Computed values

Sc3TaFe8 [P3m1, trigonal] was studied in r²SCAN, where its convex hull distance ΔE_hull equals 18 meV atom⁻¹, its cohesive energy equals 4.92 eV/atom, its density of states at the Fermi level equals 0.31 per eV per atom, its γ_band equals 8.9 mJ/(mol K²), its mass density equals 7.38 g/cm3 and its formation energy with SOC equals -0.142 eV/atom.
TiGe [Cmcm, orthorhombic] was studied in r²SCAN, where its convex hull distance ΔE_hull equals 39 meV atom⁻¹, its cohesive energy equals 4.91 eV/atom, its density of states at the Fermi level equals 0.45 per eV per atom, its γ_band equals 2.14 mJ/(mol K²) and its mass density equals 6.26 g/cm3. As measured, TiGe (orthorhombic, Pmm2) has a density of 5.86 g/cm³.
Within PBEsol+DMFT, LaNi2PN [Cmcm, orthorhombic] is found to have a Sommerfeld coefficient γ of 9.735 mJ/(mol K²).
Y5SiSe4 [I4/m, tetragonal] was studied in r²SCAN, where its convex hull distance ΔE_hull equals 0.0 meV atom⁻¹, its cohesive energy equals 5.42 eV/atom, its density of states at the Fermi level equals 0.39 per eV per atom, its γ_band equals 9.2 mJ/(mol K²) and its mass density equals 5.40 g/cm3.
Within PBEsol+DMFT, V2NiRh [Cmcm, orthorhombic] is found to have a Sommerfeld coefficient γ of 18.008 mJ/(mol K²).
SrAg2RuF8 [P2/m, monoclinic] was studied in r²SCAN, where its constant-volume heat capacity (Cv, 50 K) equals 78 J/(mol K), its constant-volume heat capacity (Cv, 100 K) equals 154 J/(mol K), its constant-volume heat capacity (Cv, 200 K) equals 230 J/(mol K), its constant-volume heat capacity (Cv, 298 K) equals 262 J/(mol K), its constant-volume heat capacity (Cv, 600 K) equals 288 J/(mol K) and its constant-volume heat capacity (Cv, 1000 K) equals 295 J/(mol K).
PdCu4Ag [F-43m, cubic] was studied in PBEsol+DMFT, where its Sommerfeld coefficient γ equals 6.108 mJ/(mol K²).
La4RuIr [C2/c, monoclinic] was studied in r²SCAN, where its convex hull distance ΔE_hull equals 28 meV atom⁻¹, its cohesive energy equals 5.33 eV/atom, its density of states at the Fermi level equals 0.81 per eV per atom, its γ_band equals 11.52 mJ/(mol K²), its mass density equals 7.51 g/cm3 and its formation energy with SOC equals -0.459 eV/atom.
CuGaCl4 [P-42c, tetragonal] was studied in r²SCAN, where its S_vib(50 K) equals 42.0 J/(mol K), its S_vib(100 K) equals 96.0 J/(mol K), its S_vib(200 K) equals 174.6 J/(mol K), its S_vib(298 K) equals 228.0 J/(mol K), its S_vib(600 K) equals 328.2 J/(mol K) and its S_vib(1000 K) equals 403.8 J/(mol K).
Ba2PuRuO6 [Fm-3m, cubic] was studied in r²SCAN, where its convex hull distance ΔE_hull equals 1 meV atom⁻¹, its cohesive energy equals 5.77 eV/atom, its density of states at the Fermi level equals 0.17 per eV per atom, its γ_band equals 4.1 mJ/(mol K²), its mass density equals 8.14 g/cm3 and its formation energy with SOC equals -2.723 eV/atom.
Gd(OH)2Cl [P21/m] was studied in r²SCAN, where its constant-volume heat capacity (Cv, 50 K) equals 19.8 J/(mol K), its constant-volume heat capacity (Cv, 100 K) equals 47.4 J/(mol K), its constant-volume heat capacity (Cv, 200 K) equals 82.2 J/(mol K), its constant-volume heat capacity (Cv, 298 K) equals 101.4 J/(mol K), its constant-volume heat capacity (Cv, 600 K) equals 123.0 J/(mol K) and its constant-volume heat capacity (Cv, 1000 K) equals 131.4 J/(mol K).
Within PBEsol+DMFT, Ru3Ag2Co7 [P3m1] is found to have a Sommerfeld coefficient γ of 144.7 mJ/(mol K²).
A (001) thin film of Ir2RhAl8 (ca. 11 Å thick, in the ordered crystal's own setting) was studied in PBEsol+DMFT, where its Sommerfeld coefficient γ equals 8.21 mJ/(mol K²).
Within r²SCAN, Zr2TiO6 [P42/mnm, tetragonal] is found to have a constant-volume heat capacity (Cv, 50 K) of 21.6 J/(mol K), a constant-volume heat capacity (Cv, 100 K) of 65.7 J/(mol K), a constant-volume heat capacity (Cv, 200 K) of 135.9 J/(mol K), a constant-volume heat capacity (Cv, 298 K) of 172.8 J/(mol K), a constant-volume heat capacity (Cv, 600 K) of 208.8 J/(mol K) and a constant-volume heat capacity (Cv, 1000 K) of 218.7 J/(mol K).
MgHf3N4 [Pm-3m] was studied in r²SCAN, harmonic, where its first phonon band gap edge ratio from r2SCAN (upper/lower, 1 when there is no gap) equals 1.54, its zero-point energy (ZPE) calculated with r2SCAN equals 65.2 meV atom⁻¹ and its r²SCAN-calculated S_vib at 298 K equals 156.0 J/(mol K).
Within r²SCAN, LaCe3Ac2N6 [C2/m] is found to have a convex hull distance ΔE_hull of 21 meV atom⁻¹, a cohesive energy of 5.82 eV/atom, a density of states at the Fermi level of 0.62 per eV per atom, a γ_band of 17.6 mJ/(mol K²), a mass density of 8.41 g/cm3 and a formation energy with SOC of -1.519 eV/atom.
Within r²SCAN, SrPtP [P213, cubic] is found to have a convex hull distance ΔE_hull of 0.0 meV atom⁻¹, a cohesive energy of 4.88 eV/atom, a density of states at the Fermi level of 0.23 per eV per atom, a γ_band of 1.59 mJ/(mol K²), a mass density of 7.96 g/cm3 and a formation energy with SOC of -1.244 eV/atom.
Ba5Ru2O10 [C2221, orthorhombic] was studied in r²SCAN, where its S_vib(50 K) equals 54 J/(mol K), its S_vib(100 K) equals 158 J/(mol K), its S_vib(200 K) equals 333 J/(mol K), its S_vib(298 K) equals 464 J/(mol K), its S_vib(600 K) equals 733 J/(mol K) and its S_vib(1000 K) equals 942 J/(mol K).
YPd6As4 [P-6m2, hexagonal] was studied in r²SCAN, where its convex hull distance ΔE_hull equals 42 meV atom⁻¹, its cohesive energy equals 4.25 eV/atom, its density of states at the Fermi level equals 0.40 per eV per atom, its γ_band equals 10.3 mJ/(mol K²) and its mass density equals 9.16 g/cm3.
Within r²SCAN, BaCoPuS3 [Cmcm] is found to have a convex hull distance ΔE_hull of 25 meV atom⁻¹, a cohesive energy of 4.93 eV/atom, a density of states at the Fermi level of 0.25 per eV per atom, a γ_band of 3.54 mJ/(mol K²), a mass density of 6.22 g/cm3 and a formation energy with SOC of -1.777 eV/atom.
MgZrCo2 [Fm-3m, cubic] was studied in PBEsol+DMFT, where its Sommerfeld coefficient γ equals 4.164 mJ/(mol K²).
Within r²SCAN, FeRh3Pt12 [P4/mmm, tetragonal] is found to have a convex hull distance ΔE_hull of 21 meV atom⁻¹, a cohesive energy of 5.66 eV/atom, a density of states at the Fermi level of 1.17 per eV per atom, a γ_band of 44.3 mJ/(mol K²), a mass density of 18.87 g/cm3 and an E_coh (SOC) of 5.22 eV/atom.
Within r²SCAN, Ti2FePt2CuAl2 [P-4m2] is found to have a convex hull distance ΔE_hull of 0.0 meV atom⁻¹, a cohesive energy of 5.33 eV/atom, a density of states at the Fermi level of 0.48 per eV per atom, a γ_band of 8.96 mJ/(mol K²), a mass density of 9.67 g/cm3 and a formation energy with SOC of -0.764 eV/atom.
Within r²SCAN, Sr2Rh2Ge [C2/c] is found to have a convex hull distance ΔE_hull of 15 meV atom⁻¹, a cohesive energy of 4.25 eV/atom, a density of states at the Fermi level of 0.60 per eV per atom, a γ_band of 7.05 mJ/(mol K²) and a mass density of 6.60 g/cm3.